Computed values

[DFT (r2SCAN)] LuBi₃O₆ (R-3, No. 148): total magnetic moment per formula unit = 0.00 μB
[DFT (r2SCAN)] Pt₄Al₅Si₃ (I-42m, No. 121): total magnetic moment per formula unit = 0.00 μB